Simulation summary

C₂HgN₂ (space group I-42d), at 0.5 GPa by r²SCAN+D3(BJ) → volume change -4.055 %
NaO (space group P6₃/mmc), at 4.5 GPa by r²SCAN → volume change -7.322 %